Simulation summary

We ran r2SCAN+rVV10 on Al0.55Si0.4B0.05O1.7 glass (remark: a learned potential made the glass) and found that its electronic dielectric constant is 2.48 and its static dielectric constant is 5.87.